First-principles data

According to MS0, Ti3Si3Mo2Ru4 (space group #139) has a cell volume V of 329.6 Å³, a number of formula units Z of 2 and a volume per atom of 13.73 Å³.
At the r²SCAN level, Ni2Zn5 (space group P4/mbm) shows a unit cell volume (Z = 2) of 183.7 Å³.
At the MS0 level, BaAuPb3 (space group I4mm) shows a volume of the unit cell of 310.2 Å³ and a number of formula units Z of 2.
According to r2SCAN+SOC, Rh2LaB2O (space group #139) has a unit cell volume of 152.1 Å³ and a number of atoms in the cell of 12.
According to PET-OMAD-S (machine-learned potential), AgLuS2 (space group #109) has a volume of the unit cell (Z = 4) of 322.2 Å³.
According to mBEEF, Pd2CuIn (space group I4/mmm) has a conventional cell volume of 120.7 Å³ and a number of formula units Z of 2.
According to vdW-DF3-opt1, ZnMgHg2Cd4Te8 (space group #1) has a unit-cell volume of 541.1 Å³ and a number of formula units Z of 1.
At the r2SCAN+rVV10 level, Zr2CoZn (space group P4/mmm) (remark: not the ground state; doubtful) shows a unit cell volume of 67.63 Å³ and a number of atoms in the cell of 4.
According to rVV10, InGaSSe (space group C2/m) has a unit-cell volume (16 atoms) of 407.2 Å³ and a volume per atom of 25.45 Å³.
According to PET-OMAD-S (machine-learned potential), ordered KBr0.5I0.5 (space group #123) has a unit-cell volume of 157.4 Å³ and a number of atoms in the cell of 4.
According to GGA-PBEsol, Sr2Mo2CP2 (space group C2/m) has a conventional cell volume (Z = 2) of 273.1 Å³.
At the HSEsol level, AlAu4Ti (space group #65) shows a cell volume V of 192.8 Å³ and a number of formula units Z of 2.
At the r2SCAN+D3(BJ) level, NbS2 (space group #166) shows a conventional cell volume (hexagonal axes) of 178.4 Å³ and a number of formula units Z of 3.
At the PET-MAD-S 1.6 (machine-learned potential) level, Sr2HgAs2 (space group Cmc21) shows a unit cell volume (20 atoms) of 577.3 Å³.
At the PET-OMAD-S (machine-learned potential) level, CuZnAg4La8Mg2 (space group #10) shows a volume of the unit cell (16 atoms) of 427.0 Å³ and a volume per atom of 26.69 Å³.
At the r²SCAN level, HfCa6S8 (space group #225) shows a unit cell volume (60 atoms) of 1446 Å³ and a volume per atom of 24.11 Å³.
At the Stillinger-Weber (force field) level, Cd4Hg2Se2Te3S (space group C2) shows a volume of the unit cell of 726.4 Å³ and a number of formula units Z of 2.
According to r2SCAN+rVV10, AgBS2 (space group #122) has a cell volume (16 atoms) of 255.2 Å³.
According to r2SCAN+rVV10, Ni2NbTe2Se (space group #11) has a unit cell volume of 258.0 Å³ and a number of atoms in the cell of 12.
At the vdW-DF3-opt1 level, Nb2C (space group #62) shows a volume of the unit cell (Z = 4) of 166.8 Å³ and a volume per atom of 13.90 Å³.
According to GGA-PBEsol, NaCl-type ThN has a unit-cell volume of 134.8 Å³ and a number of atoms in the cell of 8.
At the GGA-PBEsol level, Cu4Ni5Co (space group #123) shows a unit cell volume of 107.1 Å³ and a number of formula units Z of 1.
At the GGA-PBEsol level, SnAu2Li2 (space group #166) shows a unit-cell volume (hexagonal axes) of 255.9 Å³ and a number of formula units Z of 3.
According to SevenNet-0 (machine-learned potential), FeMnO3 (space group #146) has a volume of the unit cell (hexagonal axes, 30 atoms) of 319.7 Å³.
According to optB88-vdW, Y3C2Br (space group #164) has a conventional cell volume (Z = 1) of 117.7 Å³ and a volume per atom of 19.62 Å³.
According to r2SCAN+rVV10, beta-TeO3 has a unit cell volume (hexagonal axes, 24 atoms) of 272.4 Å³.
At the GGA-PBEsol level, SnAu2S2Te (space group #36) shows a volume of the unit cell of 643.1 Å³ and a number of atoms in the cell of 24.
At the HSE level, CuYTe2 (space group #10) shows a conventional cell volume (Z = 2) of 226.3 Å³.
According to GGA-PBE, half-Heusler BiPtLu has a volume of the conventional unit cell (Z = 4) of 297.5 Å³.
According to r²SCAN, In2BaF8 (space group #12) has a cell volume of 284.0 Å³, a number of formula units Z of 2 and a volume per atom of 12.91 Å³.
According to AM05, PbInIr2 (space group #123) has a volume of the conventional unit cell of 70.29 Å³, a number of formula units Z of 1 and a volume per atom of 17.57 Å³.
At the r²SCAN level, KCN (space group #160) shows a unit-cell volume (hexagonal axes) of 173.6 Å³ and a number of formula units Z of 3.